Calculated properties

Within r2SCAN+rVV10 with HSE06 band edges, cubic SrMnO3 (100) grown on monoclinic K2PaF7 (11-1) is found to have a valence offset (film less substrate) of 2.37 eV and a conduction offset (film less substrate) of -1.60 eV.

Within r2SCAN with HSE06 band edges, the Zr vacancy in antiferroelectric lead(II) zirconate (in the growth regime where the defect forms most readily) (remark: further charges may be stable; The perfect crystal gains by a distortion that a defect or a carrier set off in another calculation, so it is probably unstable at 0 K, and these numbers are for the undistorted form) is found to have a formation energy with Fermi level in mid gap of 0.30 eV.